Computed values

Cd7S4Te3 (R3m) | PET-OMat-S (machine-learned potential) | unit-cell volume (hexagonal axes): 1270 Å³ | number of formula units Z: 3
Mn2Pd4InSb (R-3m) | r²SCAN | unit-cell volume (hexagonal axes): 393.9 Å³ | number of formula units Z: 3
BaMg2Sb2 (C2/c) | PET-OMat-S+D3(BJ) (machine-learned potential) | unit-cell volume (20 atoms): 618.1 Å³
BiRuO5 (P1) | r²SCAN | unit-cell volume: 234.9 Å³ | number of formula units Z: 2
antifluorite Na2O | PBEsol | unit-cell volume: 169.3 Å³ | number of atoms in the cell: 12
RbCdF3 (P63mc) | r²SCAN | unit-cell volume (10 atoms): 195.2 Å³
Hf2TiGeO8 (C222) | LDA | unit-cell volume: 292.0 Å³ | number of formula units Z: 2
Ta2TeSe2 (P21/m) | r²SCAN+rVV10 | unit-cell volume (Z = 2): 215.4 Å³
SrFI (P4/nmm) | PET-MAD-S 1.6 (machine-learned potential) (remark: doubtful: it relaxed to a cell whose proportions differ from the given one's by over 8%) | unit-cell volume (Z = 2): 163.0 Å³ | volume per atom: 27.17 Å³
CaCdO2 (R-3m) | r²SCAN | unit-cell volume (hexagonal axes, Z = 3): 159.8 Å³
CsKPO3F (Pnma) | SevenNet-0 (machine-learned potential) | unit-cell volume (Z = 4): 544.0 Å³
Zn6S4SeTe (P3m1) | Stillinger-Weber (force field) | unit-cell volume: 264.2 Å³ | number of atoms in the cell: 12
Zn2SiO4 (Imma) | r²SCAN+rVV10 | unit-cell volume (28 atoms): 270.7 Å³
CaB2O4 (Cccm) | SevenNet-0 (machine-learned potential) | unit-cell volume: 281.5 Å³ | number of atoms in the cell: 28 | volume per atom: 10.05 Å³
MnCl2 (C2/m) | LDA | unit-cell volume (Z = 2): 123.6 Å³
BaCaB2O5 (P21/c) | r²SCAN | unit-cell volume: 990.0 Å³ | number of formula units Z: 8
Ti2V4Ge3C4 (P-6m2) | r²SCAN | unit-cell volume: 153.5 Å³ | number of formula units Z: 1
In6P4AsSb (P3m1) | PBEsol | unit-cell volume: 327.9 Å³ | number of atoms in the cell: 12 | volume per atom: 27.32 Å³
LuCoC2 (Amm2) | HSE06 | unit-cell volume (8 atoms): 90.19 Å³
AgHgS (Ima2) | SCAN+rVV10 | unit-cell volume: 600.4 Å³ | number of formula units Z: 8
ZrTi3Ge4Si4 (C2) | PBEsol | unit-cell volume: 365.8 Å³ | number of formula units Z: 2
NbZn (P4/mmm) | r²SCAN | unit-cell volume: 31.74 Å³ | number of formula units Z: 1
HfW2AlC2 (P63/mmc) | PBEsol | unit-cell volume (Z = 2): 152.8 Å³
Co3Ir2Si5 (C2/m) | r²SCAN | unit-cell volume (Z = 2): 238.3 Å³
Hf4S (P63/mmc) | r²SCAN+rVV10 | unit-cell volume: 204.5 Å³ | number of formula units Z: 2
CdGa2O4 spinel | PET-OMat-S (machine-learned potential) | unit-cell volume (56 atoms): 671.5 Å³
CoFeAl (I4mm) | SevenNet-l3i5 (machine-learned potential) (remark: doubtful: it relaxed to a cell whose proportions differ from the given one's by over 8%) | unit-cell volume (6 atoms): 72.58 Å³ | volume per atom: 12.10 Å³
alpha-Cd3As2 (I41/acd) | revTPSS | unit-cell volume: 4080 Å³ | number of formula units Z: 32 | volume per atom: 25.50 Å³
BaSnAs2 (I-42d) | r²SCAN+rVV10 | unit-cell volume (Z = 4): 497.4 Å³
Hf2ZrPb (Cmcm) | r²SCAN | unit-cell volume (16 atoms): 374.2 Å³
PbGe2O5 (C2/c) | r²SCAN | unit-cell volume (Z = 4): 394.2 Å³
Ba2Cu (P-3m1) | r²SCAN+rVV10 | unit-cell volume: 140.2 Å³ | number of atoms in the cell: 3 | volume per atom: 46.72 Å³